PBE run on Li8SeO3 in Pm-3m (remark: doubtful: the cell and its end members may not have kept one structure) finished: enthalpy of mixing ΔH_mix from the Fm-3m end members Li2O and Li2Se = 169.6 meV atom⁻¹